Calculated properties

compound & space group & case & method & remark & result \\
\hline
PdNbI6 & C2/m & - & r2SCAN+rVV10 & - & mean atomic volume 36.3 Å³/atom \\
La2GeAs & Cmcm & - & r²SCAN & - & formation energy -1.37 eV per atom \\
CaTiSb & P4/nmm & - & r2SCAN + spin-orbit coupling & - & magnetocrystalline anisotropy energy per unit volume 0.11 MJ/m³; magnetic anisotropy energy (MAE) 0.050 meV per magnetic atom \\
La3RuI3 & P2_1/m & - & r2SCAN + spin-orbit coupling & The undoped crystal's own electrons and holes change the coefficient by 10 μV/K or more up to 10²⁰ per cm³ at 300 K, up to 10²⁰ at 600 K and up to 10²¹ at 900 K, and the second set's often at heavier doping and lower temperature too. Those values hang on the overlap, and on giving electrons and holes the same relaxation time. r2SCAN can close a real gap. HSE06 gives these bands a gap of 0.14 eV & intrinsic conductivity per relaxation time σ/τ at 300 K along the least conductive axis 1.2 ×10¹⁸ per Ω m s; intrinsic conductivity per relaxation time σ/τ at 600 K along the least conductive axis 2.5 ×10¹⁸ per Ω m s; intrinsic conductivity per relaxation time σ/τ at 900 K along the least conductive axis 3.3 ×10¹⁸ per Ω m s \\
Ca2LaTaO6 & C2/m & sheared by +1.12% between the [100] and [010] axes & HSE06+BSE & doubtful & lowest direct exciton binding energy 0.590 eV; refractive index n at 589 nm with electron-hole interaction 2.173 \\
SrCaMgP2 & Cmc21 & - & HSE & - & calculated electronic band gap 1.85 eV \\
(101) Sc2Zr8Ir9AuSb10 surface & Cm & - & r2SCAN+rVV10 & may be polar & surface formation energy 1.90 J/m2 \\
Y6AuTe3S2 & C2/m & - & r2SCAN+rVV10 & - & reflectivity (450 nm) 25 %; reflectivity (550 nm) 31 %; reflectivity (633 nm) 38 %; reflectivity (650 nm) 40 % \\
PbB5O7F3 & Cmc2_1 & at T = 300 K & r²SCAN & - & lattice thermal conductivity κL for 100 nm grains 1.2 W/(m·K); CV per unit volume 2.08 MJ/(m³ K) \\
Ba8Rh3F & R-3m & - & r2SCAN+rVV10 & - & interstitial electron count per f.u. 0.13 \\
FrMg4Sb3 & P4/mmm & - & r2SCAN+rVV10 & - & conduction-band effective mass 0.34 m_0 \\
TiV6Ga & Amm2 & - & r²SCAN & - & calculated density 6.22 g/cm^3 \\
AgInS2 & R-3m & at 4 GPa & HSE & - & volume strain εV -4.833 % \\
SnVO4 & Cmmm & - & r²SCAN & - & formation energy -2.21 eV per atom \\
Sr3TaO6 & C2/m & - & r²SCAN & - & minimum tantalum–oxygen bond distance d_min 1.99 Å; minimum strontium–oxygen bond distance d_min 2.43 Å \\
NaLiBeF4 & Pnma & - & r²SCAN & - & average Na vibrational frequency ωav 210 1/cm; average Li vibrational frequency ωav 338 1/cm; average Be vibrational frequency ωav 725 1/cm; average F vibrational frequency ωav 304 1/cm \\
MgNi6Ga5 & Cmmm & - & r²SCAN & - & electric field gradient (EFG) Vzz at magnesium nuclei -0.05 ×10²¹ V/m²; asymmetry parameter of the electric field gradient at Mg 0.85; magnitude of e²qQ/h at the Mg site 0.223 MHz; highest ν_NQR(Mg) 0.060 MHz \\
Mg3Ga2Si3N8 & P-4 & Al substituting for Ga (site 1 of 2), 1 in 4 & MACE-MPA-0+D3(BJ) (machine-learned potential) & - & substitution energy E_sub -1.89 eV \\
h-BN & P63/mmc & Be on B's site next to interstitial H & r²SCAN & - & pairing energy (Be_B′ + H_i^{•} -> (Be_B-H_i)^{×}, positive if bound) 1.84 eV; pairing energy (Be_B′ + H_i′ -> (Be_B-H_i)′′, positive if bound) -0.50 eV \\
TiNb7 & I4/mmm & - & r²SCAN & - & density of states at the Fermi energy 1.59 per eV per atom \\
Sr2MgAu3Zn4 & P-4m2 & - & r²SCAN & - & elastic shear modulus 20.9 GPa; modulus of elasticity 56.6 GPa; Poisson's coefficient ν 0.35; calculated density 8.17 g/cm^3; bulk modulus of elasticity 63.7 GPa; universal anisotropy index (5G_V/GR + KV/KR − 6) 0.29 \\
15R-ZnS & R3m & zinc-site iron (Fe_Zn), 3a (0, 0, 0.27) & r2SCAN with HSE06 band edges & - & unpaired electron count at charge +1 5; unpaired electron count at charge 0 4; unpaired electron count at charge -1 3 \\
trigonal Ni2In3(01-11) on cubic strontium titanate (110) & - & - & r2SCAN+rVV10 & - & shortest interfacial contact distance 1.94 Å; interface dipole potential 0.31 eV \\
K2Hg3Ge2S8 & C2 & holes & r2SCAN + spin-orbit coupling & - & Seebeck coefficient S at T = 300 K and doping concentration 1e+18 cm⁻³ 471 uV/K; Seebeck coefficient S at T = 300 K and doping concentration 1e+19 cm⁻³ 276 uV/K; Seebeck coefficient S at T = 300 K and doping concentration 1e+20 cm⁻³ 109 uV/K; Seebeck coefficient S at T = 300 K and doping concentration 1e+21 cm⁻³ 30 uV/K \\
BaMgZnAl & F-43m & under an applied pressure of 1.5 GPa & HISS+SOC & - & mean atomic volume 25.3 Å³/atom \\
NiPtAl & Pnma & - & vdW-DF2 & - & calculated electronic band gap 0.00 eV \\
Ag2CdSiSe2S2 & C2 & (100) surface, ending in half a plane of Ag over Se, from the bulk band edges & r²SCAN & - & surface ionization energy 5.14 eV \\
HfZr2S3Se3 & R3 & -0.5% uniaxial strain parallel to [11-20] & r2SCAN+D3(BJ) & - & avg. transverse strain εT 0.096 % \\
Ti4CrPt3 & P4/mmm & - & PET-OMat-S (machine-learned potential) & - & c44 74.41 GPa; polycrystalline Poisson's ratio ν (Hill average) 0.364; polycrystalline P-wave velocity 4.660 km/s; isotropic aggregate VS 2.156 km/s; ΘD (elastic) 291.8 K \\
zinc-blende AlAs & - & arsenic-site tellurium paired with arsenic-site carbon (Te_As–C_As) & HSE & - & pairing energy (p-type limit, EF = Ev, positive if bound) 0.42 eV; pairing energy (EF = Ev + Eg/2, positive if bound) 0.42 eV; pairing energy (n-type limit, EF = Ec, positive if bound) 0.42 eV; pairing energy (neutral pair from neutral constituents, positive if bound) 2.52 eV \\
CoTaTe5 & Cmcm & - & r2SCAN+rVV10 & - & density of states at the Fermi energy 0.40 per eV per atom \\
P21/c MoO2(10-1) on P42/mnm CoF2(101) & - & - & r2SCAN+rVV10 with HSE06 band edges & this method failed a lab check: a barrier's change between two metals on one substrate & n-type Schottky barrier height 2.77 eV; p-type Schottky barrier height 2.20 eV \\